Computed values

Within r2SCAN, P2 Sc5 (P1̄) is found to have a K of 66.9 GPa. Within r2SCAN, Ag2Nb4O7(SeO3)4 (P-1) is found to have a K of 57.8 GPa. Within r²SCAN+rVV10, Ca2LaInN (P4/mmm) is found to have a K of 59.2 GPa. Within r2SCAN, Mg1 Pd1 Sr6 (Amm2) is found to have a K of 13.7 GPa. Ti5NbC4 (C2/m) was studied in r2SCAN, where its K equals 191 GPa. As1 Ge3 P2 (C2/m) was studied in r²SCAN+rVV10, where its K equals 21.2 GPa.